Calculated properties

Hf_Ti in orthorhombic TiRuSi (Pnma) (on 1 of 8 sublattice sites) was studied in r²SCAN, where its substitution energy E_sub equals -0.19 eV. Within PET-OMAD-S (machine-learned potential), Ag_Cd in monoclinic Pb₃CdS₂Te₂ (Pm) (on 1 of 4 sublattice sites) is found to have a substitution energy E_sub of 0.84 eV. Ni_Ir in tetragonal Fe₃Ir (P4/mmm) (on 1 of 8 sublattice sites) was studied in r²SCAN, where its substitution energy E_sub equals 0.56 eV. F substituting for N (next to 6 Nb) in ZrNb3N4 (P-6m2) (1 in 16) was studied in PBEsol, where its substitution energy E_sub equals 1.84 eV. Within r²SCAN, Te_I (site 1 of 2) in orthorhombic CsCrI₃ (Pbcn) (on 1 of 24 sublattice sites) (remark: doubtful: it includes the strain energy of another functional's geometry) is found to have a substitution energy E_sub of 0.98 eV. Within PBEsol, Ga_Ge (site 3 of 3) in orthorhombic Ge₃Si (Pmc2₁) (on 1 of 24 sublattice sites) is found to have a substitution energy E_sub of 0.27 eV. Au substituting for Ru (next to 6 Ru and 8 Ti) in ScTi2Ru3 (P4/mmm) (1 in 12) was studied in HSE06 (remark: doubtful), where its substitution energy E_sub equals 1.02 eV. Al substituting for Ge (next to 5 Ge, 2 Mo and 3 Ti) in TiMo2Ge6 (C222) (1 in 24) was studied in LDA (remark: doubtful: it includes the strain energy of another functional's geometry), where its substitution energy E_sub equals -0.46 eV. Within PET-OMAD-S (machine-learned potential), P_Se (site 2 of 4) in monoclinic Ta₇Se₁₂ (C2/m) (on 1 of 24 sublattice sites) (remark: doubtful: it includes the strain energy of another functional's geometry) is found to have a substitution energy E_sub of 0.45 eV. In_Ir in pyrochlore iridate Y₂Ir₂O₇ (on 1 of 8 sublattice sites) was studied in vdW-DF3-opt1 (remark: doubtful: it includes the strain energy of another functional's geometry), where its substitution energy E_sub equals -1.35 eV. Within PBEsol, Al substituting for Zn in Ti2ZnN (P63/mmc) (1 in 8) is found to have a substitution energy E_sub of -0.63 eV. Pb_In in hexagonal GdInO₃ (P6₃cm) (on 1 of 6 sublattice sites) was studied in r²SCAN (remark: doubtful: the cell isn't fully relaxed), where its substitution energy E_sub equals 2.60 eV.